F12 Os2 Ra1 in P-1, no. 2
functional: r2SCAN+rVV10
hole eff. mass (2° from [1−10]): 44 m_e

Co1 O14 S2 Te2 Yb2 in P-1, no. 2
functional: r2SCAN+U
m_h* (9° from a): 4.0 m_e
hole eff. mass (13° from c): 19 m_e